Calculations on rutile ferrous fluoride with DFT-PBE (remark: not the ground state) yield a unit cell volume (6 atoms) of 75.77 Å³.
Calculations on KCuRhBr₆ (C2) with r2SCAN+U+rVV10 yield a unit cell volume (Z = 2) of 529.0 Å³ and a volume per atom of 29.39 Å³.
With r2SCAN+rVV10, we obtain for BaPdSb (P6̄m2) a unit cell volume of 88.95 Å³ and a number of atoms in the cell of 3.
Calculations on Sr₂TiNbO₆ (P4/mmm) with DFT-PBEsol yield a volume of the unit cell (Z = 1) of 124.2 Å³.
Calculations on ErRh2B2C (I4/mmm) with DFT-r2SCAN yield a conventional cell volume of 145.1 Å³ and a number of formula units Z of 2.
Calculations on hexagonal InGaO₃ (P6₃/mmc) with SevenNet-l3i5 (machine-learned potential) yield a conventional cell volume (10 atoms) of 119.9 Å³ and a volume per atom of 11.99 Å³.
Calculations on 27R-silicon carbide with MACE-MPA-0 (machine-learned potential) yield a conventional cell volume (hexagonal axes) of 571.1 Å³, a number of atoms in the cell of 54 and a volume per atom of 10.58 Å³.
With PET-OMAD-S (machine-learned potential), we obtain for Ta3As5 (P4/mmm) a unit cell volume of 133.0 Å³ and a number of atoms in the cell of 8.
Calculations on Sc₂Co₃Ga (R3̄m) with DFT-PBEsol yield a unit cell volume (hexagonal axes) of 245.1 Å³ and a number of formula units Z of 3.
With DFT-r2SCAN, we obtain for Sr2MnPt4Si3 (P-4m2) a cell volume (10 atoms) of 186.9 Å³.
With optB88-vdW, we obtain for BaCu₂GeS₄ (P3₁21) a unit cell volume (Z = 3) of 528.5 Å³.
Calculations on zinc(II) oxide (P4/mmm) with r2SCAN+rVV10 yield a unit cell volume (2 atoms) of 27.01 Å³.
With DFT-r2SCAN, we obtain for BaGaBi₂ (C2/c) a unit-cell volume (Z = 4) of 535.7 Å³.
With DFT-PBEsol, we obtain for Hf₂Ti₂CN (Cmmm) a cell volume (12 atoms) of 167.5 Å³ and a volume per atom of 13.96 Å³.
With PET-MAD-S 1.6 (machine-learned potential), we obtain for Ga₂AlN₂P (P3m1) a volume of the conventional unit cell (Z = 2) of 163.7 Å³ and a volume per atom of 13.64 Å³.
Calculations on Ti₂Ni₂InSb (I4̄2d) with DFT-HSE06 yield a cell volume (24 atoms) of 407.1 Å³.